Computed values

| compound | symmetry | theory | remark | result |
|---|---|---|---|---|
| Ti3Co2Cu | P4/mmm | r2SCAN | - | cell volume V 79.77 Å³; number of formula units Z 1 |
| zinc-blende CdS | - | PET-OMat-S (machine-learned potential) | - | unit cell volume 209.2 Å³; number of atoms in the cell 8 |
| B2 RbBr | - | SevenNet-l3i5+D3(BJ) (machine-learned potential) | - | volume of the unit cell (2 atoms) 69.67 Å³ |
| TiWN2 | P-6m2 | LDA | - | unit-cell volume 38.33 Å³; number of atoms in the cell 4 |
| BP | Fmm2 | GFN1-xTB (tight binding) | - | cell volume V 128.4 Å³; number of formula units Z 4; volume per atom 16.05 Å³ |
| ScGaAl2N4 | Cmmm | PBEsol | - | volume of the unit cell 149.7 Å³; number of formula units Z 2; volume per atom 9.359 Å³ |
| Li2ZrMoO6 | R3 | PBEsol | - | unit cell volume (hexagonal axes) 322.0 Å³; number of formula units Z 3; volume per atom 10.73 Å³ |
| GaB4P4Sb | I-4 | PET-OMAD-S (machine-learned potential) | - | unit cell volume 281.1 Å³; number of formula units Z 2 |
| Y6ScAlN8 | C2/m | SevenNet-0 (machine-learned potential) | - | volume of the conventional unit cell 436.6 Å³; number of formula units Z 2; volume per atom 13.64 Å³ |
| Ba3CaSi8 | R32 | HISS | - | unit cell volume (hexagonal axes) 867.4 Å³; number of formula units Z 3 |
| TaNbO5 | P21/m | PBEsol | - | unit cell volume (14 atoms) 193.6 Å³ |
| LiDyW2O8 | P2/c | HSE06 | - | conventional cell volume 293.8 Å³; number of atoms in the cell 24 |
| TiAuAl | P63/mmc | r2SCAN | - | cell volume V (Z = 2) 98.22 Å³; volume per atom 16.37 Å³ |
| NiAlGe2 | P-3m1 | r2SCAN | - | unit cell volume (Z = 20) 1381 Å³; volume per atom 17.26 Å³ |
| Pt6Ga8Al | R-3 | r2SCAN | - | cell volume V (hexagonal axes) 733.5 Å³; number of formula units Z 3; volume per atom 16.30 Å³ |
| ordered Ga0.6Al0.4N | I-4m2 | r2SCAN | - | conventional cell volume 220.3 Å³; number of atoms in the cell 20; volume per atom 11.01 Å³ |
| Ba3(O2)4 | Pmmm | r2SCAN | - | unit cell volume (11 atoms) 186.3 Å³ |
| CsTa(PO4)2 | C2/m | r2SCAN+rVV10 | - | unit-cell volume 392.2 Å³; number of atoms in the cell 24 |
| TaNbAs2 | Pm | PET-OMAD-S (machine-learned potential) | - | unit cell volume 235.2 Å³; number of formula units Z 3 |
| LuInO3 | Pnma | r2SCAN | - | unit-cell volume 252.1 Å³; number of formula units Z 4 |
| CsBrCl6 | C2/m | OFR2 | - | cell volume (Z = 2) 511.3 Å³ |
| Rh10NiPt | I4/mmm | r2SCAN+rVV10 | - | unit cell volume 324.3 Å³; number of atoms in the cell 24 |
| AgPd(IO3)3 | P-1 | PBE | it relaxed far from the starting structure | volume of the conventional unit cell (Z = 2) 493.1 Å³ |
| KInS2 | C2/c | r2SCAN+rVV10 | - | unit-cell volume 1775 Å³; number of atoms in the cell 64 |
| Cs2SbO3F | I4mm | PBEsol+D3 | - | unit cell volume (14 atoms) 249.6 Å³ |
| C3H6N8 | P-1 | BEEF-vdW | - | unit cell volume (34 atoms) 322.3 Å³; volume per atom 9.479 Å³ |
| Rb(O2)4F6 | P-1 | r2SCAN+rVV10 | - | unit cell volume (Z = 1) 212.6 Å³ |
| MnPd4 | P-1 | PBEsol | - | cell volume 71.84 Å³; number of formula units Z 1 |
| Fe2MnAl | I4mm | r2SCAN | - | volume of the unit cell (Z = 2) 101.2 Å³; volume per atom 12.65 Å³ |
| Sn2TiS3Se3 | P3m1 | optB88-vdW | - | volume of the unit cell 216.7 Å³; number of formula units Z 1 |
| Pd | Cmcm | PET-MAD-S 1.6 (machine-learned potential) | - | conventional cell volume (8 atoms) 119.5 Å³; volume per atom 14.94 Å³ |
| Ti6ZnGa | Pmm2 | r2SCAN | - | unit cell volume (8 atoms) 132.2 Å³ |